Simulation summary

HSE06 with spin–orbit coupling gives holes in S4 Se1 Te2 Y4 in C2/m, #12 a thermoelectric power at 300 K and a carrier density of 1e+18 cm⁻³ of 571 μV K⁻¹, a thermoelectric power at 300 K and a carrier density of 1e+19 cm⁻³ of 376 μV K⁻¹, a thermoelectric power at 300 K and a carrier density of 1e+20 cm⁻³ of 201 μV K⁻¹ and a thermoelectric power at 300 K and a carrier density of 1e+21 cm⁻³ of 86 μV K⁻¹.
HSE06 with spin–orbit coupling predicts that holes in CuInSiTe4 in I-4 has a thermoelectric power at 300 K and a carrier density of 1e+18 cm⁻³ of 368 μV K⁻¹, a thermoelectric power at 300 K and a carrier density of 1e+19 cm⁻³ of 199 μV K⁻¹, a thermoelectric power at 300 K and a carrier density of 1e+20 cm⁻³ of 116 μV K⁻¹ and a thermoelectric power at 300 K and a carrier density of 1e+21 cm⁻³ of 50 μV K⁻¹.
r²SCAN with spin–orbit coupling predicts that electrons in Ba1 F1 S1 in C2/m, #12 has a thermoelectric power at 300 K and a carrier density of 1e+18 cm⁻³ of -658 μV K⁻¹, a thermoelectric power at 300 K and a carrier density of 1e+19 cm⁻³ of -460 μV K⁻¹, a thermoelectric power at 300 K and a carrier density of 1e+20 cm⁻³ of -267 μV K⁻¹ and a thermoelectric power at 300 K and a carrier density of 1e+21 cm⁻³ of -106 μV K⁻¹.
r²SCAN with spin–orbit coupling predicts that holes in S6 Sc1 Y3 in P2_1/m, #11 has a thermoelectric power at 300 K and a carrier density of 1e+18 cm⁻³ of 496 μV K⁻¹, a thermoelectric power at 300 K and a carrier density of 1e+19 cm⁻³ of 299 μV K⁻¹ and a thermoelectric power at 300 K and a carrier density of 1e+20 cm⁻³ of 120 μV K⁻¹.
r²SCAN with spin–orbit coupling gives holes in C2 Ca1 O4 in Pmna, #53 (remark: The holes are so heavy that they may hop rather than move in bands, which the calculation assumes) a thermoelectric power at 300 K and a carrier density of 1e+18 cm⁻³ of 744 μV K⁻¹, a thermoelectric power at 300 K and a carrier density of 1e+19 cm⁻³ of 545 μV K⁻¹, a thermoelectric power at 300 K and a carrier density of 1e+20 cm⁻³ of 347 μV K⁻¹ and a thermoelectric power at 300 K and a carrier density of 1e+21 cm⁻³ of 149 μV K⁻¹.
r²SCAN with spin–orbit coupling gives electrons in As4 Ba2 In2 Sr1 in C2/m, #12 (remark: The undoped crystal's own electrons and holes change the coefficient by 10 μV/K or more up to 10¹⁸ per cm³ at 600 K and up to 10¹⁹ at 900 K, and the second set's often at heavier doping and lower temperature too. Those values hang on the gap, and on giving electrons and holes the same relaxation time. r2SCAN usually makes a gap too narrow. HSE06 gives these bands a gap of 0.73 eV) a thermoelectric power at 300 K and a carrier density of 1e+18 cm⁻³ of -415 μV K⁻¹, a thermoelectric power at 300 K and a carrier density of 1e+19 cm⁻³ of -234 μV K⁻¹, a thermoelectric power at 300 K and a carrier density of 1e+20 cm⁻³ of -108 μV K⁻¹ and a thermoelectric power at 300 K and a carrier density of 1e+21 cm⁻³ of -13 μV K⁻¹.
HSE06 with spin–orbit coupling gives holes in Au3 Rb3 Sb2 in R-3m, #166 a thermoelectric power at 300 K and a carrier density of 1e+18 cm⁻³ of 612 μV K⁻¹, a thermoelectric power at 300 K and a carrier density of 1e+19 cm⁻³ of 414 μV K⁻¹, a thermoelectric power at 300 K and a carrier density of 1e+20 cm⁻³ of 219 μV K⁻¹ and a thermoelectric power at 300 K and a carrier density of 1e+21 cm⁻³ of 48 μV K⁻¹.
r²SCAN with spin–orbit coupling gives electrons in Cu1 Mg1 P1 in Pnma, #62 (remark: The undoped crystal's own electrons and holes change the coefficient by 10 μV/K or more up to 10¹⁸ per cm³ at 300 K, up to 10¹⁹ at 600 K and up to 10²⁰ at 900 K, and the second set's often at heavier doping and lower temperature too. Those values hang on the gap, and on giving electrons and holes the same relaxation time. r2SCAN usually makes a gap too narrow. HSE06 gives these bands a gap of 0.50 eV) a thermoelectric power at 300 K and a carrier density of 1e+18 cm⁻³ of -340 μV K⁻¹, a thermoelectric power at 300 K and a carrier density of 1e+19 cm⁻³ of -225 μV K⁻¹ and a thermoelectric power at 300 K and a carrier density of 1e+20 cm⁻³ of -75 μV K⁻¹.
HSE06 with spin–orbit coupling gives electrons in Ca1 Si1 Sr1 in Pnma, #62 a thermoelectric power at 300 K and a carrier density of 1e+18 cm⁻³ of -363 μV K⁻¹, a thermoelectric power at 300 K and a carrier density of 1e+19 cm⁻³ of -176 μV K⁻¹, a thermoelectric power at 300 K and a carrier density of 1e+20 cm⁻³ of -51 μV K⁻¹ and a thermoelectric power at 300 K and a carrier density of 1e+21 cm⁻³ of -40 μV K⁻¹.
HSE06 with spin–orbit coupling gives holes in As2 Ba2 Zn1 in Ibam, #72 a thermoelectric power at 300 K and a carrier density of 1e+18 cm⁻³ of 602 μV K⁻¹, a thermoelectric power at 300 K and a carrier density of 1e+19 cm⁻³ of 405 μV K⁻¹, a thermoelectric power at 300 K and a carrier density of 1e+20 cm⁻³ of 222 μV K⁻¹ and a thermoelectric power at 300 K and a carrier density of 1e+21 cm⁻³ of 64 μV K⁻¹.
r²SCAN with spin–orbit coupling predicts that electrons in Cu2ZnIn2S5 in Cm (remark: The undoped crystal's own electrons and holes change the coefficient by 10 μV/K or more up to 10¹⁸ per cm³ at 600 K and up to 10¹⁹ at 900 K, and the second set's often at heavier doping and lower temperature too. Those values hang on the gap, and on giving electrons and holes the same relaxation time. r2SCAN usually makes a gap too narrow. HSE06 gives these bands a gap of 1.17 eV) has a thermoelectric power at 300 K and a carrier density of 1e+18 cm⁻³ of -223 μV K⁻¹, a thermoelectric power at 300 K and a carrier density of 1e+19 cm⁻³ of -81 μV K⁻¹ and a thermoelectric power at 300 K and a carrier density of 1e+20 cm⁻³ of -26 μV K⁻¹.
HSE06 with spin–orbit coupling predicts that holes in Ba1 F1 N1 Sr1 in R3m, #160 (remark: The holes are so heavy that they may hop rather than move in bands, which the calculation assumes) has a thermoelectric power at 300 K and a carrier density of 1e+18 cm⁻³ of 846 μV K⁻¹, a thermoelectric power at 300 K and a carrier density of 1e+19 cm⁻³ of 648 μV K⁻¹, a thermoelectric power at 300 K and a carrier density of 1e+20 cm⁻³ of 449 μV K⁻¹ and a thermoelectric power at 300 K and a carrier density of 1e+21 cm⁻³ of 249 μV K⁻¹.
HSE06 with spin–orbit coupling gives holes in O9 Sc2 Sr3 Te1 in P-3m1, #164 a thermoelectric power at 300 K and a carrier density of 1e+18 cm⁻³ of 583 μV K⁻¹, a thermoelectric power at 300 K and a carrier density of 1e+19 cm⁻³ of 387 μV K⁻¹, a thermoelectric power at 300 K and a carrier density of 1e+20 cm⁻³ of 211 μV K⁻¹ and a thermoelectric power at 300 K and a carrier density of 1e+21 cm⁻³ of 114 μV K⁻¹.
r²SCAN with spin–orbit coupling predicts that holes in S3 Sb4 Se3 in P2_1/m, #11 (remark: The undoped crystal's own electrons and holes change the coefficient by 10 μV/K or more up to 10¹⁸ per cm³ at 900 K, and the second set's often at heavier doping and lower temperature too. Those values hang on the gap, and on giving electrons and holes the same relaxation time. r2SCAN usually makes a gap too narrow. HSE06 gives these bands a gap of 1.47 eV) has a thermoelectric power at 300 K and a carrier density of 1e+18 cm⁻³ of 558 μV K⁻¹, a thermoelectric power at 300 K and a carrier density of 1e+19 cm⁻³ of 361 μV K⁻¹, a thermoelectric power at 300 K and a carrier density of 1e+20 cm⁻³ of 178 μV K⁻¹ and a thermoelectric power at 300 K and a carrier density of 1e+21 cm⁻³ of 54 μV K⁻¹.
r²SCAN with spin–orbit coupling gives holes in NaMgH3 in Pnma a thermoelectric power at 300 K and a carrier density of 1e+18 cm⁻³ of 535 μV K⁻¹, a thermoelectric power at 300 K and a carrier density of 1e+19 cm⁻³ of 338 μV K⁻¹, a thermoelectric power at 300 K and a carrier density of 1e+20 cm⁻³ of 157 μV K⁻¹ and a thermoelectric power at 300 K and a carrier density of 1e+21 cm⁻³ of 82 μV K⁻¹.
r²SCAN with spin–orbit coupling gives holes in Au1 O6 Sm3 in P-1, #2 a thermoelectric power at 300 K and a carrier density of 1e+18 cm⁻³ of 633 μV K⁻¹, a thermoelectric power at 300 K and a carrier density of 1e+19 cm⁻³ of 436 μV K⁻¹, a thermoelectric power at 300 K and a carrier density of 1e+20 cm⁻³ of 250 μV K⁻¹ and a thermoelectric power at 300 K and a carrier density of 1e+21 cm⁻³ of 100 μV K⁻¹.